r2SCAN+rVV10 gives KBaCrS4 [P21/m] a 3p orbital population per K atom (occupied states) of 6.0, a centre of gravity of the occupied K 3p states with respect to the Fermi energy of -13.61 eV, a 5p orbital population per Ba atom (occupied states) of 6.0, a centre of gravity of the occupied Ba 5p states with respect to the Fermi energy of -12.59 eV, a 3d orbital population per Cr atom (occupied states) of 4.9 and a centre of gravity of the occupied Cr 3d states with respect to the Fermi energy of -3.23 eV.